At the PBEsol+DMFT level, tetragonal PdNi₂Tl intermetallic [P4/mmm] shows a largest lasting moment of a d shell in the paramagnet of 0.361 μB, a largest instantaneous moment of a d shell of 1.011 μB and a mass enhancement of the quasiparticles of 2.391.
At the PBEsol+DMFT level, monoclinic copper iridium chloride (CuIrCl₆) [C2/m] shows a largest lasting moment of a d shell in the paramagnet of 0.000 μB, a largest instantaneous moment of a d shell of 0.120 μB and a mass enhancement of the quasiparticles of 1.000.
At the PBEsol+DMFT level, orthorhombic Mo₅Sn intermetallic [Cmmm] shows a largest lasting moment of a d shell in the paramagnet of 0.155 μB, a largest instantaneous moment of a d shell of 1.778 μB and a mass enhancement of the quasiparticles of 1.140.
At the PBEsol+DMFT level, HfMoSe3Te [P3m1] shows a largest lasting moment of a d shell in the paramagnet of 0.045 μB, a largest instantaneous moment of a d shell of 1.791 μB and a mass enhancement of the quasiparticles of 1.003.
At the PBEsol+DMFT level, hexagonal zirconium nickel antimonide (ZrNiSb) [P6₃mc] (at the lattice parameters of TiNiSb) shows a largest lasting moment of a d shell in the paramagnet of 0.011 μB, a largest instantaneous moment of a d shell of 0.944 μB and a mass enhancement of the quasiparticles of 1.075.
According to PBEsol+DMFT, tetragonal cobalt vanadium silicide (Co₂VSi₂) [I4/mmm] has a largest lasting moment of a d shell in the paramagnet of 0.747 μB, a largest instantaneous moment of a d shell of 2.086 μB and a mass enhancement of the quasiparticles of 1.619.
At the PBEsol+DMFT level, orthorhombic molybdenum indium gallium oxide (Mo₂InGaO₈) [Imm2] (P = 5 GPa) shows a largest lasting moment of a d shell in the paramagnet of 1.338 μB and a largest instantaneous moment of a d shell of 1.940 μB.
According to PBEsol+DMFT, orthorhombic barium ruthenium germanide (BaRu₂Ge₂) [Fddd] ((010) biaxial strain, ε = +3%) has a largest lasting moment of a d shell in the paramagnet of 0.077 μB, a largest instantaneous moment of a d shell of 1.438 μB and a mass enhancement of the quasiparticles of 1.140.
At the PBEsol+DMFT level, rhombohedral V₂Se₃Te [R3m] (at the lattice parameters of Mo₂Se₃Te) shows a largest lasting moment of a d shell in the paramagnet of 0.743 μB, a largest instantaneous moment of a d shell of 1.970 μB and a mass enhancement of the quasiparticles of 1.758.
At the PBEsol+DMFT level, triclinic niobium titanium sulfide (NbTiS₄) [P-1] shows a largest lasting moment of a d shell in the paramagnet of 0.139 μB, a largest instantaneous moment of a d shell of 1.666 μB and a mass enhancement of the quasiparticles of 1.113.
According to PBEsol+DMFT, tetragonal MoCoPd₂ intermetallic [P4/mmm] has a largest lasting moment of a d shell in the paramagnet of 0.584 μB, a largest instantaneous moment of a d shell of 1.911 μB and a mass enhancement of the quasiparticles of 1.452.
At the PBEsol+DMFT level, Pt5Ni4Cu [P4/mmm] shows a largest lasting moment of a d shell in the paramagnet of 0.337 μB, a largest instantaneous moment of a d shell of 1.063 μB and a mass enhancement of the quasiparticles of 1.544.